DFT results

| Compound | Method | Unit cell volume (16 atoms) [Å³] | Volume per atom [Å³] |
|---|---|---|---|
| enargite Cu3AsS4 | r2SCAN meta-GGA | 289.4 | 18.09 |